Computed values

[vdW-DF2] Na2Ga2GeS6 (#43): heat of formation = -0.9 eV atom⁻¹
[PET-OMat-S (machine-learned potential)] Y-Ru-Zn compound Y3Ru2Zn4 (#12): heat of formation = -0.3 eV atom⁻¹
[r²SCAN+rVV10] Rb2NdSmS4 (rubidium neodymium samarium sulfide) (#10): heat of formation = -2.1 eV atom⁻¹
[r²SCAN+U+rVV10] Cs4KMn3Br12 (cesium potassium manganese bromide) (#229): heat of formation = -1.6 eV atom⁻¹
[DFT (r2SCAN)] CaCl3F12 (#161): heat of formation = -1.3 eV atom⁻¹
[DFT (r2SCAN)] CeS2 (cerium sulfide) (#129): heat of formation = -2.0 eV atom⁻¹ [measured: CeS2 (phase not stated): formation enthalpy -153.9 kcal/mol (298 K)]
[r²SCAN+rVV10] TaI5Cl6 (#2): heat of formation = -0.9 eV atom⁻¹
[DFT-PBEsol] LiTaSe2 (lithium tantalum selenide) (#187): heat of formation = -1.0 eV atom⁻¹
[DFT (r2SCAN)] Zr15RuSi16 (C2): heat of formation = -0.9 eV atom⁻¹
[BLYP] calcite-type FeBO3: heat of formation = -1.9 eV atom⁻¹
[r²SCAN+U+rVV10] Pb2TiO4 (lead titanium oxide) (#36), spin-unpolarized: heat of formation = -2.1 eV atom⁻¹
[DFT (r2SCAN)] SrAs (strontium arsenide) (#189): heat of formation = -1.3 eV atom⁻¹
[DFT (r2SCAN)] La2AlLuO6 (lanthanum aluminum lutetium oxide) (#6) (remark: doubtful: it includes the strain energy of another functional's geometry): heat of formation = -3.6 eV atom⁻¹
[DFT (r2SCAN)] γ-brass Cu9Ga4: heat of formation = -0.1 eV atom⁻¹
[SOGGA] Pt4CoRhCu8 (P2/m) (remark: doubtful: it includes the strain energy of another functional's geometry): heat of formation = 0.0 eV atom⁻¹
[DFT (r2SCAN)] Ca-Mg-Au compound Ca3MgAu4 (#123): heat of formation = -0.8 eV atom⁻¹